Calculated properties

* orthorhombic ScTaAl2 (Pmmm): r²SCAN Fermi-level DOS including spin-orbit effects 0.52 per eV per atom, cohesive energy per atom with spin-orbit coupling (SOC) 5.01 eV per atom
* PdPtGe2 (P21/m): r²SCAN Fermi-level DOS including spin-orbit effects 0.26 per eV per atom
* AgAu10Ga2 (Fmmm): r²SCAN Fermi-level DOS including spin-orbit effects 0.27 per eV per atom
* BaYSn (P4/nmm): r²SCAN Fermi-level DOS including spin-orbit effects 0.11 per eV per atom